Calculated properties

Compound & Space group & System & Functional & Result \\
\hline
NiTe2 contact to monolayer phosphorene & - & - & r2SCAN+rVV10 & unrelaxed work of separation W_sep 0.349 J m-2; equilibrium interlayer distance deq 3.394 Å; contact work function 4.655 eV; vacuum level shift on adding the 2D layer 0.050 eV \\
ZnTixGe1−xO3 (x = 0.625) & R-3 & randomly substituted solid solution & HSE06 & theoretical SOC-corrected band gap 4.74 eV \\
LiNiAsO4 & P4_122 & - & r2SCAN+U & ρ_calc 5.02 g/cm3; signed distance to the hull of all other phases (positive above) 0 meV per atom \\
RaCr2Bi2 & I4/mmm & +1% (110) biaxial strain & HSE06 & near-Fermi-level density of states (DOS, window half-width ≈ 0.2 eV) 0.339 states/eV per atom; highest spin moment of any atom 3.951 μB \\
β-Bi2Ti4O11 & - & - & r²SCAN & electron occupation of the 2p subshell per oxygen atom 4.9; occupied O 2p band centre relative to the VBM -2.58 eV \\
C14H14ClNO5 & P2_1 & - & r2SCAN+rVV10 & EFG tensor eigenvalue Vzz for N -3.21 ×10²¹ V/m²; electric field gradient asymmetry η at the nitrogen nucleus 0.09; magnitude of the N quadrupole coupling constant 1.58 MHz; highest-frequency N NQR line 1.23 MHz; EFG tensor eigenvalue Vzz for Cl 35.0 ×10²¹ V/m²; electric field gradient asymmetry η at the chlorine nucleus 0.08 \\
ordered Ba0.5Sr0.5As(11-20) surface & P-62m & terminated by 2 Ba, with Ba beneath, from the bulk band edges & HSE06 & CBM depth below vacuum 1.02 eV \\
Ca2Co2GeN & Immm & - & r²SCAN & stiffness coefficient c44 20.0 GPa; stiffness coefficient c55 22.2 GPa; stiffness coefficient c66 63.1 GPa \\